With SevenNet-0+D3(BJ) (machine-learned potential), we obtain for trigonal SrCuO₆I (P312, No. 149) (ε_[1-100] = +1.5%, uniaxial) a volume of 13.9 Å³/atom.